Ba(N3)2 [P21/m], N vacancy, site 2e at 0.78 0.25 0.58, in equilibrium with the phases into which the crystal would decompose by r2SCAN with HSE06 band edges (remark: From another starting structure this defect rearranged the whole cell, so a lower form exists, its energies are upper limits, and its levels may be wrong) => formation energy ΔE_f with the Fermi level at the center of the bandgap -0.35 eV
cuspidine-type Pr₄Ga₂O₉, Cl atom occupying an O lattice site, Wyckoff position 4e (0.42, 0.0, 0.11), at the chemical potential limit most favorable to the defect by r2SCAN with HSE06 band edges => formation energy ΔE_f with the Fermi level at the center of the bandgap 0.25 eV